Calculated properties

r2SCAN with HSE06 band edges gives P_S in Rb2Ag4S3 (space group C2/m) (Wyck. 4i, x/a = 0.03, y/b = 0, z/c = 0.77) a trap level E_t − E_v (0/-) of 0.16 eV and a trap depth E_c − E_t (0/-) of 0.78 eV.
r2SCAN predicts that ordered Ni3Sb0.5As0.5 (space group P4/mmm) has a CIELAB lightness of 82, a color coordinate a* of 1, a CIELAB b* (+ yellow, − blue) of 12 and a CIELAB chroma C* of 12.